Within r²SCAN+rVV10, NbOF3 (R32) is found to have a unit cell volume (hexagonal axes, Z = 9) of 743.9 Å³.
Sr3FeTiO7 (I4mm) was studied in r²SCAN+U, where its unit cell volume equals 305.0 Å³, its number of formula units Z equals 2 and its volume per atom equals 12.71 Å³.
Au8Sn2SiGeSb4 (C2/m) was studied in DFT-HSE06, where its unit cell volume equals 699.2 Å³ and its number of formula units Z equals 2.
PdBiSe (P213) was studied in PET-OMat-S (machine-learned potential), where its unit cell volume equals 279.2 Å³ and its number of atoms in the cell equals 12.
Within r²SCAN+rVV10, RbBaPTe4 (P21/m) is found to have a unit cell volume (Z = 2) of 537.6 Å³.
Pr2O2Te (I4/mmm) was studied in DFT-r2SCAN, where its unit cell volume equals 218.6 Å³ and its number of formula units Z equals 2.
AuSn3 (Pm-3m) was studied in rSCAN, where its unit cell volume equals 97.81 Å³ and its number of formula units Z equals 1.
Within PET-MAD-S 1.6+D3(BJ) (machine-learned potential), Mg2VN3 (C2/c) is found to have a unit cell volume of 265.0 Å³ and a number of formula units Z of 4.
Within DFT-r2SCAN, Sc3In3Sb2Se4 (P-1) is found to have a unit cell volume (12 atoms) of 315.1 Å³.
Cd2AsCl (R-3m) was studied in DFT-r2SCAN, where its unit cell volume (hexagonal axes, 12 atoms) equals 284.7 Å³.
Within DFT-PBEsol, AuInS2 (Pna21) is found to have a unit cell volume (16 atoms) of 378.5 Å³ and a volume per atom of 23.66 Å³.
Nb3Mo3PtAl (R3) was studied in PW91, where its unit cell volume (hexagonal axes) equals 396.7 Å³, its number of atoms in the cell equals 24 and its volume per atom equals 16.53 Å³.
Within DFT-PBEsol, Cs4KRb3Te4 (P-43m) is found to have a unit cell volume of 634.7 Å³, a number of formula units Z of 1 and a volume per atom of 52.89 Å³.
LaPuZn2Sb2O2 (P4mm) was studied in DFT-r2SCAN, where its unit cell volume (Z = 1) equals 167.8 Å³ and its volume per atom equals 20.97 Å³.
Within DFT-r2SCAN, SrC8 (P6/mmm) is found to have a unit cell volume of 104.2 Å³ and a number of formula units Z of 1.
Within DFT-r2SCAN, Ta3NbW2Re4 (I4/mmm) is found to have a unit cell volume of 645.2 Å³ and a number of formula units Z of 4.